Calculated properties

When Ni5Cu4 (I4/mmm) is calculated with r2SCAN, the elastic constant C11 is 328 GPa, the elastic constant C12 is 84.7 GPa, the elastic constant C13 is 166 GPa, the elastic constant C33 is 253 GPa, the elastic constant C44 is 114 GPa and the elastic constant C66 is 39.9 GPa.
We ran r²SCAN+rVV10 on C12H10N2O7S2Zn2 (P-1) and found that its elastic constant C24 is -4.0 GPa, its elastic constant C25 is -2.2 GPa, its elastic constant C26 is -7.4 GPa, its elastic constant C34 is -7.1 GPa, its elastic constant C35 is -8.1 GPa and its elastic constant C36 is -3.1 GPa.
When Ta3S2 (Aem2) is calculated with r2SCAN, the elastic constant C11 is 302 GPa, the elastic constant C12 is 61.7 GPa, the elastic constant C13 is 90.0 GPa, the elastic constant C22 is 208 GPa, the elastic constant C23 is 60.2 GPa and the elastic constant C33 is 244 GPa.
We ran r²SCAN+U+rVV10 on RbV2Br6 (C2/m) and found that its elastic constant C11 is 40.3 GPa, its elastic constant C12 is 16.9 GPa, its elastic constant C13 is 14.3 GPa, its elastic constant C22 is 43.5 GPa, its elastic constant C23 is 13.7 GPa and its elastic constant C33 is 17.7 GPa.
When Ba2SrCa3 (Cmmm) is calculated with r2SCAN, the elastic constant C11 is 15.1 GPa, the elastic constant C12 is 12.5 GPa, the elastic constant C13 is 11.5 GPa, the elastic constant C22 is 11.9 GPa, the elastic constant C23 is 11.5 GPa and the elastic constant C33 is 15.4 GPa.
When MnCuAl2 (P4/mmm) is calculated with r2SCAN, the elastic constant C11 is 206 GPa, the elastic constant C12 is 57.6 GPa, the elastic constant C13 is 99.7 GPa, the elastic constant C33 is 133 GPa, the elastic constant C44 is 105 GPa and the elastic constant C66 is 84.3 GPa.
We ran r2SCAN on Y2Zn5Ga (Cmcm) and found that its elastic constant C11 is 155 GPa, its elastic constant C12 is 41.1 GPa, its elastic constant C13 is 54.9 GPa, its elastic constant C22 is 160 GPa, its elastic constant C23 is 47.1 GPa and its elastic constant C33 is 155 GPa.
We ran r2SCAN on Ca2AgO3 (C2/m) and found that its elastic constant C11 is 226 GPa, its elastic constant C12 is 74.9 GPa, its elastic constant C13 is 77.6 GPa, its elastic constant C22 is 245 GPa, its elastic constant C23 is 51.2 GPa and its elastic constant C33 is 153 GPa.
We ran r2SCAN on Ag5Zn4Ga (P4/mmm) and found that its elastic constant C11 is 114 GPa, its elastic constant C12 is 95.4 GPa, its elastic constant C13 is 98.9 GPa, its elastic constant C33 is 108 GPa, its elastic constant C44 is 49.4 GPa and its elastic constant C66 is 53.9 GPa.
We ran r2SCAN on Y2NiSn6 (Cmmm) and found that its elastic constant C11 is 139 GPa, its elastic constant C12 is 35.8 GPa, its elastic constant C13 is 57.1 GPa, its elastic constant C22 is 109 GPa, its elastic constant C23 is 36.3 GPa and its elastic constant C33 is 123 GPa.
We ran r²SCAN+U on SrFe3(PO4)3 (Imma) and found that its elastic constant C44 is 47.7 GPa, its elastic constant C55 is 59.5 GPa and its elastic constant C66 is 53.8 GPa.
We ran r²SCAN+U on HfV2O6 (Cm) and found that its elastic constant C44 is 90.9 GPa, its elastic constant C55 is 96.7 GPa, its elastic constant C66 is 48.2 GPa, its elastic constant C15 is 2.9 GPa, its elastic constant C25 is -24.2 GPa and its elastic constant C35 is -46.5 GPa.
We ran r²SCAN+rVV10 on La6Sb2AsTe3 (C2/m) and found that its elastic constant C46 is -10.5 GPa.
When La2ScTaO7 (Imma) is calculated with r2SCAN, the elastic constant C44 is 96.6 GPa, the elastic constant C55 is 90.6 GPa and the elastic constant C66 is 83.7 GPa.
When Ba2CaYSe4 (P2/m) is calculated with r²SCAN+rVV10, the elastic constant C44 is 46.2 GPa, the elastic constant C55 is 44.8 GPa, the elastic constant C66 is 31.7 GPa, the elastic constant C15 is -15.9 GPa, the elastic constant C25 is 16.5 GPa and the elastic constant C35 is -0.4 GPa.
When Co2ScSbO6 (R3) is calculated with r²SCAN+U, the elastic constant C11 is 316 GPa, the elastic constant C12 is 151 GPa, the elastic constant C13 is 125 GPa, the elastic constant C33 is 271 GPa, the elastic constant C44 is 84.8 GPa and the elastic constant C14 is -2.2 GPa.
When SrCuF4 (I4/mcm) is calculated with r2SCAN, the elastic constant C11 is 99.4 GPa, the elastic constant C12 is 54.9 GPa, the elastic constant C13 is 58.3 GPa, the elastic constant C33 is 138 GPa, the elastic constant C44 is 25.4 GPa and the elastic constant C66 is 36.2 GPa.
We ran r2SCAN on IrZn3 (Pmmn) and found that its elastic constant C11 is 274 GPa, its elastic constant C12 is 103 GPa, its elastic constant C13 is 114 GPa, its elastic constant C22 is 265 GPa, its elastic constant C23 is 103 GPa and its elastic constant C33 is 217 GPa.
When V4SiC2 (Cmcm) is calculated with r2SCAN, the elastic constant C44 is 108 GPa, the elastic constant C55 is 183 GPa and the elastic constant C66 is 202 GPa.
We ran r2SCAN on TiV2Mo6 (C2/m) and found that its elastic constant C11 is 329 GPa, its elastic constant C12 is 174 GPa, its elastic constant C13 is 202 GPa, its elastic constant C22 is 351 GPa, its elastic constant C23 is 186 GPa and its elastic constant C33 is 313 GPa.
We ran r2SCAN on Ca4SiP (P4/mmm) and found that its elastic constant C11 is 79.4 GPa, its elastic constant C12 is 36.9 GPa, its elastic constant C13 is 15.5 GPa, its elastic constant C33 is 99.3 GPa, its elastic constant C44 is 20.4 GPa and its elastic constant C66 is 43.6 GPa.
When La3YSn2 (Ibam) is calculated with r2SCAN, the elastic constant C11 is 77.5 GPa, the elastic constant C12 is 36.9 GPa, the elastic constant C13 is 21.2 GPa, the elastic constant C22 is 98.1 GPa, the elastic constant C23 is 33.0 GPa and the elastic constant C33 is 80.5 GPa.
When Fe4Co3 (I4/mmm) is calculated with r2SCAN, the elastic constant C11 is 302 GPa, the elastic constant C12 is 151 GPa, the elastic constant C13 is 145 GPa, the elastic constant C33 is 295 GPa, the elastic constant C44 is 139 GPa and the elastic constant C66 is 145 GPa.
When YTa6C3S6 (C2/m) is calculated with r2SCAN, the elastic constant C46 is 2.0 GPa.
We ran r2SCAN on YAg2SnS4 (P2/m) and found that its elastic constant C46 is -4.3 GPa.
We ran r²SCAN+rVV10 on TiV2Te6 (C2/m) and found that its elastic constant C46 is 6.4 GPa.
We ran r2SCAN on ScHf2N2 (Immm) and found that its elastic constant C44 is 109 GPa, its elastic constant C55 is 69.2 GPa and its elastic constant C66 is 140 GPa.
When Sc2Ni6P5 (I4/mmm) is calculated with r2SCAN, the elastic constant C11 is 289 GPa, the elastic constant C12 is 83.9 GPa, the elastic constant C13 is 137 GPa, the elastic constant C33 is 297 GPa, the elastic constant C44 is 87.7 GPa and the elastic constant C66 is 51.0 GPa.
We ran r2SCAN on Gd2Si2O7 (Pnma) and found that its elastic constant C11 is 171 GPa, its elastic constant C12 is 77.4 GPa, its elastic constant C13 is 69.1 GPa, its elastic constant C22 is 208 GPa, its elastic constant C23 is 113 GPa and its elastic constant C33 is 165 GPa.
When TaCuAl (Amm2) is calculated with r2SCAN, the elastic constant C44 is 112 GPa, the elastic constant C55 is 107 GPa and the elastic constant C66 is 112 GPa.
We ran r2SCAN on ordered NbGa1.5Al1.5 (P-4m2) and found that its elastic constant C11 is 268 GPa, its elastic constant C12 is 94.6 GPa, its elastic constant C13 is 56.5 GPa, its elastic constant C33 is 280 GPa, its elastic constant C44 is 104 GPa and its elastic constant C66 is 132 GPa.
When Y6AuTe2 (Pnma) is calculated with r²SCAN+rVV10, the elastic constant C11 is 113 GPa, the elastic constant C12 is 49.8 GPa, the elastic constant C13 is 33.4 GPa, the elastic constant C22 is 94.8 GPa, the elastic constant C23 is 44.2 GPa and the elastic constant C33 is 102 GPa.